DFT results

Crystal & Space group & Case & Method & Adsorption energy of atomic carbon at the GGA-RPBE level [eV] \\
\hline
Fe2Zn5 & P4/mbm & (310) surface & RPBE & 2.16 \\
Co$_3$NiAlSi$_3$ (10$\bar{1}$1) & R3 & - & RPBE & 2.61 \\
Ni7Si & Fm-3m & (111) surface & RPBE & 2.33 \\